First-principles data

Task: estimate the HSE06 hybrid DFT result for BeSiN2 (space group Pmc21) (temperature: 300).
Answer: lattice thermal conductivity in its best direction at 300 K by the Boltzmann equation in HSE06 292.79 W/(m K), mean lattice thermal conductivity with one isotope of each element at 300 K by the Boltzmann equation in HSE06 220.88 W/(m K), share of the heat-carrying phonons' scattering that is by four-phonon collisions at 300 K by the Boltzmann equation in HSE06 2.0 %, free path beyond which half of the heat is carried at 300 K by the Boltzmann equation in HSE06 184.1 nm, lattice thermal conductivity along a at 300 K by the Boltzmann equation in HSE06 292.79 W/(m K) and lattice thermal conductivity along b at 300 K by the Boltzmann equation in HSE06 152.51 W/(m K)

Task: estimate the r²SCAN shifted to the HSE06 gap result for Rb2Hf3OF12 (space group R-3m).
Answer: refractive index at long wavelengths 1.56, electronic permittivity 2.44, refractive index at 589 nm 1.57, birefringence at long wavelengths 0.007, birefringence at 589 nm 0.007 and Abbe number 86

Q: What does r2SCAN meta-GGA give for SrCu4BiP2 (space group P4/mmm)?
A: The plasma frequency is 4.46 eV, the rms Fermi velocity is 6.92 ×10⁵ m/s, the resistivity times mean free path is 17.7 ×10⁻¹⁶ Ω m², the lowest plasma frequency is 3.87 eV, the highest plasma frequency is 4.73 eV and the resistivity times mean free path along best axis is 15.3 ×10⁻¹⁶ Ω m².

Q: What does r2SCAN meta-GGA give for Hf3Sn (space group Cmcm)?
A: The density is 12.65 g/cm³, the energy above competing phases is 35 meV/atom, the cohesive energy is 5.84 eV/atom and the states at Fermi level is 0.66 per eV per atom.

Q: What does HSE06 hybrid DFT give for the Ag_i defect in a-ZrO2 (mean over sites) (remark: this method missed its lab check; a learned potential made the glass)?
A: The vertical level above valence band (charge 0 to -1) is 4.80 eV, the vertical level below conduction band (charge 0 to -1) is 0.38 eV, the vertical level above valence band (charge -1 to 0) is 2.94 eV and the vertical level below conduction band (charge -1 to 0) is 2.24 eV.

Task: estimate the LAK result for Nb3HfO8 (space group Pmmm).
Answer: calculated band gap 0.00 eV

Task: estimate the MACE-MPA-0 (machine-learned potential) result for CaCd2O3 (space group P-3m1).
Answer: volume 13.7 Å³/atom

Task: estimate the r²SCAN+rVV10 result for MgPt3O8 (space group R-3m).
Answer: shear modulus 45.1 GPa, Young's modulus 115 GPa, Poisson ratio 0.27, density 8.80 g/cm³, hydrostatic bulk modulus 56.8 GPa and universal anisotropy index 7.4

Task: estimate the r²SCAN + SOC result for InIBr (space group C2).
Answer: valence spin splitting 140 meV, valence spin splitting coefficient α 0.66 eV Å and conduction spin splitting 40 meV

Task: estimate the r²SCAN+U result for InCr(BF4)F2 (space group P1).
Answer: electron density of states mass 3.2 m_e, effective density of conduction states at 300 K 1.4e+20 per cm³, distance to the next conduction band of its spin 1.28 eV, distance to the conduction bottom of the other spin 0.76 eV, hole mass 7.0 m_e and hole density of states mass 11 m_e

Task: estimate the r²SCAN+rVV10 result for hole self-trapping in CuCdAlTe3 (space group Cm) (remark: no self-trapped carrier was found).
Answer: trapping energy 0.00 eV

Q: What does DFT (PBEsol) give for HfWCSi (space group R3m)?
A: The volume is 14.0 Å³/atom.

Q: What does WC give for Ti3AlC (space group Pm-3m) (+2.4% biaxial strain in the (001) plane, other dimensions held)?
A: The density of states within about 0.2 eV of the Fermi level is 0.669 states/eV per atom, the energy relative to the unstrained cell is 20.49 meV/atom and the mean in-plane stress, positive in tension is 8.483 GPa.

Q: What does r²SCAN with HSE06 band edges give for the K_Ba defect in Ba2Ca(BO3)2 (space group C2/m) (remark: further charges may be stable)?
A: The zero phonon line (electron capture at charge 0) is 4.68 eV, the relaxation energy (electron capture at charge 0) is 1.09 eV, the mean phonon energy (electron capture at charge 0) is 80 meV, the lower bound on the Huang Rhys factor (electron capture at charge 0) is 13.6, the classical barrier to nonradiative capture (electron capture at charge 0) is 2.96 eV and the emission peak if radiative (electron capture at charge 0) is 3.59 eV.

Task: estimate the r²SCAN+rVV10 with HSE06 band edges result for the V_Sn defect in antiperovskite Sr3SnO (remark: further charges may be stable).
Answer: transition level above valence band (+2/+1) 0.15 eV, transition level below conduction band (+2/+1) 0.00 eV, transition level above valence band (+1/0) 0.16 eV and transition level below conduction band (+1/0) 0.00 eV

Q: What does optB88-vdW give for BiNi2F9 (space group P321)?
A: The net moment is 0.17 μB/atom.

Q: What does r²SCAN+rVV10 give for Rb2HgSnTe4 (space group I-42m)?
A: The energy of formation is -0.70 eV/atom.

Task: estimate the HSE06 hybrid DFT result for Sn2GePb5 (space group Pm).
Answer: density of states within about 0.2 eV of the Fermi level 0.137 states/eV per atom

Task: estimate the r2SCAN meta-GGA result for La6RhIr2Pt (space group R3).
Answer: resistivity times mean free path along worst axis 29.1 ×10⁻¹⁶ Ω m²

Task: estimate the r²SCAN+rVV10 with HSE06 band edges result for vanadium at the germanium position in GeSiS3 (space group P21/c) (in the growth that favours it most) (remark: further charges may be stable).
Answer: formation energy with Fermi level at valence band top (charge +3) 1.15 eV, formation energy with Fermi level at valence band top (charge +2) 0.42 eV, formation energy with Fermi level at valence band top (charge +1) 0.39 eV, formation energy with Fermi level at valence band top (charge 0) 1.19 eV, formation energy with Fermi level at valence band top (charge -1) 3.69 eV and formation energy with Fermi level at valence band top (charge -2) 5.85 eV

Q: What does r2SCAN meta-GGA give for amorphous ZrO2 with a Hf3Al metal gate (remark: a learned potential made the glass)?
A: The work function of the parted electrode is 3.599 eV and the unrelaxed work of separation is 4.153 J/m².

Task: estimate the HSE06 hybrid DFT result for ZrTi4S8 (space group R-3m).
Answer: sizes of the largest moments within atomic spheres (Ti) 0.60 μB

Q: What does rMS-RPBEl give for CsRb3Te2 (space group P-4m2)?
A: The mean electron mass is 0.36 m_e.

Task: estimate the r²SCAN and r²SCAN+rVV10 result for BaAg2SnSe4 (space group I222).
Answer: highest polar longitudinal frequency 249 cm-1